First-principles data

We ran r²SCAN shifted to the HSE06 gap on CsCmMo2O8 [Pccm] and found that its refractive index along the a axis at 589 nm is 2.03, its b-axis refractive index at 589 nm is 2.01 and its RI at 589 nm (along c) is 1.99.